{"formula": "Hf5Sn3O", "sg": "#193", "xc": "r2SCAN", "ε1 at 633 nm": 9.4, "imaginary part of the dielectric function at 633 nm": 20}
{"formula": "MgAuF6", "sg": "#148", "xc": "r2SCAN", "Au 5d orbital occupancy per atom": 8.3, "barycentre of the filled part of the Au 5d band referenced to the valence band edge Ev [eV]": -4.87, "F 2p orbital occupancy per atom": 5.6, "barycentre of the filled part of the F 2p band referenced to the valence band edge Ev [eV]": -3.45}